Simulation summary

With DFT-r2SCAN, we obtain for Ni5AlSi (P4/mmm) a calculated energy band gap of 0.00 eV.

Calculations on the rhodium germanide Rh8Ge (#139) (ε_biax = +3% in the (110) plane, all other strains zero) with DFT-HSE06 yield a calculated energy band gap of 0.00 eV.